At the GGA-PBEsol level, TiFeN (P4/nmm) (remark: other calculations of this phase find no net moment) shows a magnetic moment of 1.86 μB/formula unit.

According to r²SCAN, monoclinic MgCdHgMnO₄ (Cm) (remark: not the ground state) has a magnetic moment of 4.76 μB/formula unit.

According to r²SCAN, orthorhombic YMo₄N₅ (Pmc2₁) has a magnetic moment of 0.00 μB/formula unit.

According to r2SCAN+U, monoclinic Na₂Fe(SO₄)₂·2H₂O (P2₁/c) has a magnetic moment of 0.00 μB/formula unit.

According to HSE06+D3(BJ), trigonal VTi₂S₂Se₄ (P3m1) (remark: another spin order may be lower) has a magnetic moment of 1.03 μB/formula unit.

According to r2SCAN+rVV10, orthorhombic BiFeO₃ (BFO) (Pcca) has a magnetic moment of 0.00 μB/formula unit.

According to r²SCAN, wurtzite-stannite Li₂CdGeS₄ has a magnetic moment of 0.00 μB/formula unit.

According to r²SCAN, orthorhombic Cs₃Mn₂CrF₁₂ (Amm2) (remark: another spin order may be lower) has a magnetic moment of 11.00 μB/formula unit.